DFT results

[HSE] RbKO in Pnma: theoretical band gap = 3.6 eV
[HSE06@PBE] In3GaSe3S in P3m1, +1.6% biaxial strain in the (0001) plane, other dimensions held: theoretical band gap = 0.8 eV